* V2C in Pnnm: DFT-r2SCAN crystallographic density Dx 5.86 g/cm^3, E_coh per atom 6.22 eV/atom, Fermi-level density of states 0.381 per eV per atom; vs experiment: V2C (hexagonal, P63/mmc): density 5.75 g/cm³ (theoretical)
* Cr3Si in Pm-3n, No. 223: DFT-PBEsol frequency of the lowest Γ-point optical mode (negative values denote imaginary frequencies) 218.4 cm⁻¹
* Tl3Bi2NpSe6 in C2/m, No. 12: r2SCAN+rVV10 effective electron mass at 11° to the [10−1] direction 0.15 m0, electron mass parallel to the b-axis 0.34 m0, effective electron mass at 16° to the [101] direction 0.41 m0
* Cu4Sb in I4/m, No. 87: DFT-r2SCAN C11 165 GPa, C12 90.8 GPa, C13 105 GPa, C33 161 GPa, C44 44.6 GPa, C66 10.9 GPa
* KTh2V3O12 in C2/c: DFT-r2SCAN energy above the convex hull 0.0 meV/atom, E_coh per atom 6.50 eV/atom, crystallographic density Dx 5.35 g/cm^3, formation energy E_f calculated with spin–orbit coupling (SOC) -3.124 eV/atom
* Mn3Pb in P4mm, No. 99: WC magnetization M 0.00 μ_B/atom
* Ca3AgIn3Si2 in P-62m, No. 189: DFT-r2SCAN bare intraband plasma frequency ħω_p 3.04 eV, lowest bare plasma energy over all polarisations 2.97 eV, energy of the lowest-lying plasmon 12.28 eV, opaque-surface solar absorptance α_sol 43 %, luminous transmittance of a 10 nm thick film 15 %, width of the energy range where the principal components of Re ε differ in sign 0.00 eV
* CoPdP in P4/nmm: DFT-r2SCAN total e–ph coupling constant 0.13, percentage of the electron-phonon coupling constant λ from the three lowest branches 32 %, SC transition temperature (Tc) 0.00 K, anisotropic superconducting transition temperature 0.00 K, electronic specific heat coefficient γ including electron-phonon enhancement 1.8 mJ/(K² mol of formula units), total DOS at the Fermi level (both spins) 0.22 per eV per atom
* FrAgO in I4/mmm, No. 139: r2SCAN+rVV10 EFG tensor eigenvalue Vzz for Fr -23.8 ×10²¹ V/m², asymmetry parameter of the electric field gradient at Fr 0.86, EFG tensor eigenvalue Vzz for Ag -23.4 ×10²¹ V/m², asymmetry parameter of the electric field gradient at Ag 0.14, EFG tensor eigenvalue Vzz for O -8.84 ×10²¹ V/m², asymmetry parameter of the electric field gradient at O 0.15
* Zr5TiCo6 in C2/m: DFT-r2SCAN magnetization M 0.00 μ_B/atom
* Sr2PaP3 in C2/m: r2SCAN+rVV10 atomic volume 26.6 Å³/atom
* Ca2RuF8 in C2/m, No. 12: r2SCAN shifted to the HSE06 gap refractive index in the long-wavelength limit 1.57, ε∞ 2.47, n at 589 nm 1.59, optical birefringence (λ → ∞) 0.078, optical birefringence at 589 nm 0.086, V-number 46
* Ba2Pd3AuSn4 in P-4m2, No. 115: r2SCAN+D3(BJ) density of states within about 0.4 eV of the Fermi energy 0.496 states/eV per atom
* La3Cu3Sb4 in I-43d, No. 220, CB electrons: r2SCAN with spin–orbit coupling (remark: The undoped crystal's own electrons and holes change the coefficient by 10 μV/K or more up to 10¹⁹ per cm³ at 600 K and up to 10¹⁹ at 900 K, and the second set's often at heavier doping and lower temperature too. Those values hang on the gap, and on giving electrons and holes the same relaxation time. r2SCAN usually makes a gap too narrow. HSE06 gives these bands a gap of 0.40 eV) Seebeck coefficient (1e+18 cm⁻³ doping, 600 K) -186 μV/K, Seebeck coefficient (1e+19 cm⁻³ doping, 600 K) -258 μV/K, Seebeck coefficient (1e+20 cm⁻³ doping, 600 K) -121 μV/K, Seebeck coefficient (1e+21 cm⁻³ doping, 600 K) -55 μV/K
* Cs3SI in Cmcm, No. 63: DFT-HSE06 calculated E_gap 2.29 eV
* CaMg9Zn3 in C2/m, No. 12: DFT-r2SCAN occupation n_3d per Zn atom 10, occupied Zn 3d band centre relative to EF -7.50 eV
* Rb3Y(BO3)2 in Pnnm, No. 58: r2SCAN+rVV10 G 32 GPa, E 86 GPa
* SbAs2P in Pm, No. 6: r2SCAN+rVV10 layer height h from lowest to highest nucleus 1.86 angstrom, interlayer distance in the bulk crystal 4.23 angstrom, distance of closest approach between atoms of different layers 3.31 angstrom
* ordered Zr0.5Ti0.5MnCoGa in P-4m2, No. 115, m/n superlattice, m = 2, n = 2: DFT-r2SCAN (remark: doubtful: it includes the strain energy of another functional's geometry) ΔEf -0.24 eV/atom
* YRhBC in P4/nmm, No. 129, neutral carbon on the boron site, relative to the pure elements, supercell of 32 atoms: rMS-RPBEl (remark: doubtful: it includes the strain energy of another functional's geometry) formation enthalpy 0.84 eV
* Zr3B4 in Immm, No. 71: DFT-PBEsol ΔEf -0.89 eV/atom
* ordered Zr0.5Ti0.5Cu2 in P4/mmm, No. 123: DFT-r2SCAN real part of the dielectric function at 633 nm 0.81, imaginary part of the relative permittivity at 633 nm 22
* LiNiP in P4/nmm, No. 129, using the RhNiP cell parameters: DFT-PBEsol bulk resistivity at room temperature 20.1 μΩ cm
* SrLaCuSe3 in Cmcm: r2SCAN+rVV10 La NQCC (absolute value) 13.3 MHz, highest zero-field quadrupole resonance frequency of the La nuclei 2.81 MHz, EFG tensor eigenvalue Vzz for Cu -1.25 ×10²¹ V/m², asymmetry parameter of the electric field gradient at Cu 0.48, Cu NQCC (absolute value) 6.67 MHz, highest zero-field quadrupole resonance frequency of the Cu nuclei 3.46 MHz